Computed values

Formula & Space group & Functional & Elastic constant C13 [GPa] & Elastic constant C33 [GPa] & Elastic constant C44 [GPa] & Drude plasma energy (mean over directions) [eV] & Drude plasma energy (in the basal plane) [eV] & Drude plasma energy (along c) [eV] \\
\hline
CHfOZr & No. 123 & DFT (PBEsol) & 88.45 & 576.7 & 99.54 & 6.910 & 6.826 & 7.077 \\